{"formula": "LaRu3B2", "sg": "P6/mmm", "xc": "vdW-DF-cx", "electronic density of states near the Fermi level (within about 0.4 eV) [states/eV per atom]": 0.745}
{"formula": "Mg10CdPb", "sg": "P-62m", "xc": "DFT (PBEsol)", "electronic density of states near the Fermi level (within about 0.4 eV) [states/eV per atom]": 0.392}
{"formula": "Pd4Si3Ge", "sg": "Pm, #6", "xc": "DFT (PBEsol)", "electronic density of states near the Fermi level (within about 0.4 eV) [states/eV per atom]": 0.267, "PdSi–PdGe mixing energy (Pnma endmembers as reference) [meV per atom]": 4.739}
{"formula": "TiSSe", "case": "sheet", "xc": "GFN1-xTB (tight binding)", "remark": "doubtful: the average over energy may be far from the value at the Fermi level itself, and can even change the other way", "electronic density of states near the Fermi level (within about 0.4 eV) [states/eV per atom]": 0.683}
{"formula": "MoAl2", "sg": "I4/mcm, #140", "case": "constrained to the Al2Cu lattice", "xc": "PW91", "electronic density of states near the Fermi level (within about 0.4 eV) [states/eV per atom]": 0.652}
{"formula": "Ir2RuWO8", "sg": "Cmmm, #65", "xc": "LAK", "electronic density of states near the Fermi level (within about 0.4 eV) [states/eV per atom]": 0.287}
{"formula": "cubic TiC", "xc": "DFT (PBEsol)", "electronic density of states near the Fermi level (within about 0.4 eV) [states/eV per atom]": 0.163, "orientationally averaged unscreened plasma frequency [eV]": 3.598, "bulk resistivity × MFP, directional mean [10⁻¹⁶ Ω m²]": 23.50}
{"formula": "Sn2Ge2S4TeSe3", "case": "2D slab", "xc": "DFT (PBEsol)", "electronic density of states near the Fermi level (within about 0.4 eV) [states/eV per atom]": 0.177}
{"formula": "MoTaSe2Te2", "sg": "P-6m2, #187", "xc": "r2SCAN+rVV10", "remark": "doubtful", "electronic density of states near the Fermi level (within about 0.4 eV) [states/eV per atom]": 0.501}
{"formula": "CaSr", "sg": "P4/mmm, #123", "xc": "DFT (PBEsol)", "remark": "doubtful: the average over energy may be far from the value at the Fermi level itself, and can even change the other way", "electronic density of states near the Fermi level (within about 0.4 eV) [states/eV per atom]": 1.239}
{"formula": "PbSi5C5Sn", "sg": "Cm, #8", "xc": "DFT (PBEsol)", "remark": "doubtful", "electronic density of states near the Fermi level (within about 0.4 eV) [states/eV per atom]": 0.218}
{"formula": "ZrSi2", "sg": "Cmcm", "case": "Ga substituting for Si (next to 4 Si and 4 Zr), under +1.2% of biaxial strain in the (001) plane, 1 in 20", "xc": "DFT-LDA", "electronic density of states near the Fermi level (within about 0.4 eV) [states/eV per atom]": 0.226}
{"formula": "body-centered cubic V", "xc": "DFT-LDA", "electronic density of states near the Fermi level (within about 0.4 eV) [states/eV per atom]": 1.531, "orientationally averaged unscreened plasma frequency [eV]": 8.775, "bulk resistivity × MFP, directional mean [10⁻¹⁶ Ω m²]": 3.233, "experimental value": "plasma energy 4.92 eV (from infrared Drude fit, optical)"}
{"formula": "L12 PtPd3", "case": "neutral antisite platinum on the palladium sublattice, supercell of 32 atoms", "xc": "vdW-DF-cx", "electronic density of states near the Fermi level (within about 0.4 eV) [states/eV per atom]": 1.536}
{"formula": "GaCo3HfTa", "sg": "P-6m2, #187", "xc": "DFT (PBE)", "electronic density of states near the Fermi level (within about 0.4 eV) [states/eV per atom]": 1.197}
{"formula": "black As", "case": "neutral native arsenic interstitial, supercell of 24 atoms", "xc": "PBE+D3(BJ)", "electronic density of states near the Fermi level (within about 0.4 eV) [states/eV per atom]": 0.263}
{"formula": "L12 Pd3Ag", "xc": "DFT-LDA", "electronic density of states near the Fermi level (within about 0.4 eV) [states/eV per atom]": 0.895}
{"formula": "Al3Ag", "sg": "C2/m, #12", "case": "silver-site gold, 1 out of 9", "xc": "r2SCAN meta-GGA", "remark": "doubtful", "electronic density of states near the Fermi level (within about 0.4 eV) [states/eV per atom]": 0.298}
{"formula": "PdTa2S6", "sg": "C2/m, #12", "case": "neutral antisite palladium on the tantalum sublattice, supercell of 27 atoms", "xc": "rev-vdW-DF2", "electronic density of states near the Fermi level (within about 0.4 eV) [states/eV per atom]": 0.203}
{"formula": "Sn2CuAu", "sg": "P312, #149", "case": "copper-site silver (site 1 of 3), x_Ag = 16.7%", "xc": "DFT (PBEsol)", "electronic density of states near the Fermi level (within about 0.4 eV) [states/eV per atom]": 0.353}
{"formula": "Ni7Sn2Si2", "sg": "P3m1", "case": "2 + 2 superlattice", "xc": "r2SCAN+rVV10", "electronic density of states near the Fermi level (within about 0.4 eV) [states/eV per atom]": 0.563}
{"formula": "SnAg", "sg": "R-3m, #166", "xc": "PBE+D3(BJ)", "electronic density of states near the Fermi level (within about 0.4 eV) [states/eV per atom]": 0.324}
{"formula": "Cr", "sg": "Im-3m, #229", "xc": "DFT-LDA", "remark": "doubtful", "electronic density of states near the Fermi level (within about 0.4 eV) [states/eV per atom]": 0.725}